r2SCAN+rVV10 with HSE06 band edges predicts that the cubic LiBr (100)/tetragonal Tb2O2Te (102) heterojunction (remark: 4f levels left out) has a valence band lineup (film measured from the substrate) of -3.33 eV and a conduction band lineup (film measured from the substrate) of 1.04 eV.

r2SCAN+rVV10 with HSE06 band edges gives the rhombohedral RbNdS2 (10-14)/rhombohedral RbYS2 (10-14) heterojunction (remark: 4f levels left out) a valence band lineup (film measured from the substrate) of -0.0454 eV and a conduction band lineup (film measured from the substrate) of -0.191 eV.

r2SCAN+rVV10 with HSE06 band edges gives F-43m SiGe(110) on P-4m2 AlInP2(100) [zincblende (110)], fit 3 (remark: this method missed its lab check) a valence band lineup (film measured from the substrate) of 0.97 eV and a conduction band lineup (film measured from the substrate) of -0.21 eV.

r2SCAN+rVV10 with HSE06 band edges gives the monoclinic Mg3P2O8 (011)/monoclinic HfZrO4 (102) [ferroelectric hafnia (210)] heterojunction, coincidence cell 2 a valence band lineup (film measured from the substrate) of -1.33 eV and a conduction band lineup (film measured from the substrate) of 0.197 eV.

r2SCAN+rVV10 with HSE06 band edges gives the zinc-blende ZnTe (110)/cubic InP (110) heterojunction a valence band lineup (film measured from the substrate) of 0.29 eV and a conduction band lineup (film measured from the substrate) of 0.94 eV.

r2SCAN+rVV10 with HSE06 band edges predicts that the monoclinic ScNbO4 (010)/rhombohedral Ge4As2Te7 (0001) heterojunction has a valence band lineup (film measured from the substrate) of -3.57 eV.

r2SCAN+rVV10 with HSE06 band edges predicts that the rhombohedral RbLaSe2 (0001)/rhombohedral LaCuO2 (01-12) heterojunction has a valence band lineup (film measured from the substrate) of 1.91 eV and a conduction band lineup (film measured from the substrate) of 0.97 eV.

r2SCAN+rVV10 with HSE06 band edges gives P42/nmc HfO2(101) on R-3m RbNdO2(0001) (remark: 4f levels left out) a valence band lineup (film measured from the substrate) of -5.11 eV and a conduction band lineup (film measured from the substrate) of -3.59 eV.

r2SCAN+rVV10 with HSE06 band edges predicts that the cubic SiC2N4 (100)/cubic BaS (100) heterojunction has a valence band lineup (film measured from the substrate) of -0.83 eV and a conduction band lineup (film measured from the substrate) of 1.67 eV.

r2SCAN+rVV10 with HSE06 band edges gives the rhombohedral CaPtF6 (11-20)/cubic BaSnO3 (100) heterojunction a valence band lineup (film measured from the substrate) of -1.09 eV and a conduction band lineup (film measured from the substrate) of 0.976 eV.

r2SCAN+rVV10 with HSE06 band edges gives Pnma LaFeO3(100) on Cmce BaSiN2(010) a valence band lineup (film measured from the substrate) of -2.15 eV and a conduction band lineup (film measured from the substrate) of -2.63 eV.

r2SCAN+rVV10 with HSE06 band edges predicts that the scheelite-type ZrGeO4 (001)/hexagonal SrIn2P2 (0001) heterojunction has a valence band lineup (film measured from the substrate) of -4.22 eV and a conduction band lineup (film measured from the substrate) of 0.60 eV.

r2SCAN+rVV10 predicts that the tetragonal MgSiAs2 (001)/cubic CdS (100) heterojunction, coincidence cell 2 (remark: not checked against measurements) has a valence band lineup (film measured from the substrate) of 0.79 eV and a conduction band lineup (film measured from the substrate) of 0.72 eV.

r2SCAN+rVV10 with HSE06 band edges gives the cubic KCl (100)/cubic Ag3PO4 (100) heterojunction a valence band lineup (film measured from the substrate) of -1.98 eV and a conduction band lineup (film measured from the substrate) of 2.84 eV.

HSE06 hybrid DFT gives the tetragonal CuGaSe2 (110)/chalcopyrite MgGeP2 (110) heterojunction (remark: not checked against measurements) a valence band lineup (film measured from the substrate) of 0.43 eV and a conduction band lineup (film measured from the substrate) of -0.28 eV.

r2SCAN+rVV10 with HSE06 band edges gives P63/mmc CaIn2P2(10-12) on Fd-3m Si(100), fit 2 a valence band lineup (film measured from the substrate) of 0.279 eV and a conduction band lineup (film measured from the substrate) of 0.305 eV.

r2SCAN+rVV10 with HSE06 band edges predicts that the orthorhombic V2MoO8 (010)/cubic Si (110) heterojunction has a valence band lineup (film measured from the substrate) of -0.939 eV and a conduction band lineup (film measured from the substrate) of -0.107 eV.

r2SCAN+rVV10 with HSE06 band edges gives the cubic BaTe (100)/rhombohedral ScBO3 (10-14) heterojunction a valence band lineup (film measured from the substrate) of 3.48 eV and a conduction band lineup (film measured from the substrate) of -0.792 eV.

r2SCAN+rVV10 with HSE06 band edges gives the antiperovskite K3AuO (110)/rhombohedral RbLaS2 (10-14) heterojunction a valence band lineup (film measured from the substrate) of -0.48 eV and a conduction band lineup (film measured from the substrate) of -2.50 eV.

r2SCAN+rVV10 with HSE06 band edges predicts that Fd-3m Si(111) on Pn-3m SiC2N4(110), fit 2 has a valence band lineup (film measured from the substrate) of 2.02 eV and a conduction band lineup (film measured from the substrate) of -2.43 eV.

r2SCAN+rVV10 with HSE06 band edges predicts that the ilmenite-type CaSnO3 (01-12)/6H SiC (0001)B heterojunction has a valence band lineup (film measured from the substrate) of -1.93 eV and a conduction band lineup (film measured from the substrate) of -0.0382 eV.

r2SCAN+rVV10 with dielectric-dependent hybrid r2SCAN band edges predicts that Fd-3m Si(110) on F-43m CuCl(110) (remark: this method missed its lab check) has a valence band lineup (film measured from the substrate) of 1.26 eV and a conduction band lineup (film measured from the substrate) of -0.68 eV.

r2SCAN+rVV10 with HSE06 band edges gives the c-BN (110)/cubic Sc2O3 (110) heterojunction a valence band lineup (film measured from the substrate) of 1.47 eV and a conduction band lineup (film measured from the substrate) of 1.57 eV.

r2SCAN+rVV10 with HSE06 band edges gives the rock-salt KI (100)/monoclinic LaVO4 (001) heterojunction a valence band lineup (film measured from the substrate) of 1.62 eV and a conduction band lineup (film measured from the substrate) of 1.21 eV.